compound, symmetry, functional, result
strontium copper fluoride (SrCu2F8), "I422, #97", r²SCAN shifted to the HSE06 gap, refractive index at 589 nm (across c) 1.57; refractive index at 589 nm (along c) 1.71
calcium bismuth hydride (Ca5Bi3H), "P6_3/mcm, #193", r²SCAN+rVV10 shifted to the HSE06 gap, refractive index at 589 nm (across c) 4.27; refractive index at 589 nm (along c) 4.21
potassium lithium vanadium oxide (K2LiVO4), "C2/m, #12", r²SCAN shifted to the HSE06 gap, refractive index at 589 nm (along b) 1.78; refractive index at 589 nm (at 15° from a) 1.78; refractive index at 589 nm (at 15° from c) 1.80
Br2Cl4Cs2Pa, "C2/m, #12", r²SCAN+rVV10 shifted to the HSE06 gap, refractive index at 589 nm (at 24° from c) 1.72; refractive index at 589 nm (along b) 1.73; refractive index at 589 nm (at 23° from a) 1.75